CaRhF6 (space group R-3) / r²SCAN / other spins edge below the valence band top: 0.34 eV / other spins edge above the conduction band bottom: 2.34 eV
C10H14MnO12 (space group C2/c) / r2SCAN+U+rVV10 / other spins edge below the valence band top: 0.52 eV / other spins edge above the conduction band bottom: 0.00 eV